| crystal | symmetry | theory | remark | result | observed |
|---|---|---|---|---|---|
| YCuTe<sub>2</sub> | P-42<sub>1</sub>m | r2SCAN+rVV10 | - | hull distance 110 meV atom⁻¹; energy of cohesion 4.34 eV per atom; theoretical density 6.03 g cm⁻³; formation energy with SOC -0.959 eV per atom | - |
| Pb3Bi2F12 | P1 | r²SCAN | - | hull distance 56 meV atom⁻¹; energy of cohesion 3.94 eV per atom; theoretical density 7.91 g cm⁻³; formation energy with SOC -2.413 eV per atom | - |
| tetralithium diphosphate (Li<sub>4</sub>P<sub>2</sub>O<sub>7</sub>) | P-1 | r²SCAN | - | hull distance 0.0 meV atom⁻¹; energy of cohesion 5.08 eV per atom; theoretical density 2.37 g cm⁻³ | - |
| SmCs3P2S8 | P21/c, monoclinic | r2SCAN+rVV10 | 4f levels left out | hull distance 0.0 meV atom⁻¹; theoretical density 3.63 g cm⁻³ | - |
| RbK2IrO2 | Pnnm | r²SCAN | - | hull distance 49 meV atom⁻¹; energy of cohesion 3.58 eV per atom; theoretical density 4.58 g cm⁻³; formation energy with SOC -1.031 eV per atom | - |
| Cd<sub>2</sub>As<sub>3</sub>I | C2/c | r2SCAN+rVV10 | - | hull distance 0.0 meV atom⁻¹; energy of cohesion 2.51 eV per atom; theoretical density 6.00 g cm⁻³; formation energy with SOC -0.289 eV per atom | - |
| Tl<sub>3</sub>SnV<sub>2</sub>F<sub>9</sub> | P-3m1 | r2SCAN+U | - | hull distance 90 meV atom⁻¹; theoretical density 6.78 g cm⁻³; formation energy with SOC -2.393 eV per atom | - |
| PuGeF<sub>6</sub> | Fm-3m | r²SCAN | - | hull distance 225 meV atom⁻¹; energy of cohesion 4.66 eV per atom; theoretical density 4.29 g cm⁻³; formation energy with SOC -3.121 eV per atom | - |
| sodium lanthanum double sulfate (NaLa(SO<sub>4</sub>)<sub>2</sub>) | P-1 | r²SCAN | - | hull distance 0.0 meV atom⁻¹; energy of cohesion 5.07 eV per atom; theoretical density 3.90 g cm⁻³ | - |
| AcGeSbO<sub>6</sub> | P-31c | r²SCAN | - | hull distance 0.0 meV atom⁻¹; energy of cohesion 5.38 eV per atom; theoretical density 6.88 g cm⁻³; formation energy with SOC -2.375 eV per atom | - |
| Mg<sub>3</sub>MoO<sub>6</sub> | R-3 | r²SCAN | - | hull distance 61 meV atom⁻¹; energy of cohesion 5.40 eV per atom; theoretical density 4.07 g cm⁻³ | - |
| CsNaPbCl<sub>6</sub> | P312 | r2SCAN+rVV10 | - | hull distance 69 meV atom⁻¹; energy of cohesion 2.95 eV per atom; theoretical density 3.05 g cm⁻³; formation energy with SOC -1.494 eV per atom | - |
| CsKUSe<sub>4</sub> | Cmcm | r2SCAN+rVV10 | - | hull distance 90 meV atom⁻¹; energy of cohesion 3.96 eV per atom; theoretical density 4.84 g cm⁻³; formation energy with SOC -1.335 eV per atom | - |
| CsPaSb<sub>2</sub> | R-3m | r2SCAN+rVV10 | - | hull distance 32 meV atom⁻¹; energy of cohesion 3.91 eV per atom; theoretical density 6.41 g cm⁻³; formation energy with SOC -0.636 eV per atom | - |
| SrTiSi<sub>3</sub>O<sub>9</sub> | P-6c2 | r²SCAN | - | hull distance 8 meV atom⁻¹; energy of cohesion 6.47 eV per atom; theoretical density 3.35 g cm⁻³ | - |
| HAsTeO<sub>5</sub> | P2<sub>1</sub>/c | r2SCAN+rVV10 | - | hull distance 6 meV atom⁻¹; energy of cohesion 3.96 eV per atom; theoretical density 4.74 g cm⁻³; formation energy with SOC -1.179 eV per atom | - |
| ZrAuGa | F-43m | r²SCAN | - | hull distance 31 meV atom⁻¹; energy of cohesion 4.63 eV per atom; theoretical density 9.67 g cm⁻³; formation energy with SOC -0.692 eV per atom | - |
| K<sub>2</sub>TlIrBr<sub>6</sub> | R-3 | r2SCAN+rVV10 | - | hull distance 44 meV atom⁻¹; energy of cohesion 3.16 eV per atom; theoretical density 4.94 g cm⁻³; formation energy with SOC -1.076 eV per atom | - |
| Rb<sub>2</sub>GaTiBr<sub>6</sub> | P2<sub>1</sub>/c | r2SCAN+U+rVV10 | - | hull distance 56 meV atom⁻¹; theoretical density 3.93 g cm⁻³ | - |
| gallium sesquioxide (Ga<sub>2</sub>O<sub>3</sub>) | Cmc2<sub>1</sub> | r²SCAN | - | hull distance 98 meV atom⁻¹; energy of cohesion 4.83 eV per atom; theoretical density 4.35 g cm⁻³ | Ga2O3 (corundum, R-3c): density 6.44 g/cm³ (calculated from unit cell); Ga2O3 (β, monoclinic, C2/m): cohesive energy 4.9031 eV per atom (0 K) |
| Cu2MgMn4(PO4)6 | P1 | r2SCAN+U | - | hull distance 61 meV atom⁻¹; theoretical density 3.55 g cm⁻³ | - |
| In<sub>2</sub>AlF<sub>5</sub> | Cmcm | r2SCAN+rVV10 | - | hull distance 95 meV atom⁻¹; energy of cohesion 4.49 eV per atom; theoretical density 4.03 g cm⁻³ | - |
| Rb<sub>2</sub>TmYSe<sub>4</sub> | P2/m | r2SCAN+rVV10 | 4f levels left out | hull distance 1 meV atom⁻¹; theoretical density 5.21 g cm⁻³ | - |
| FeRhNbO<sub>6</sub> | P4<sub>2</sub>nm | r2SCAN+U | - | hull distance 88 meV atom⁻¹; theoretical density 5.86 g cm⁻³ | - |